Computed values

crystal & space group & functional & magnetic moment [μB per formula unit] \\
\hline
NiMo6Te8 & P-1 & r2SCAN & 0.00 \\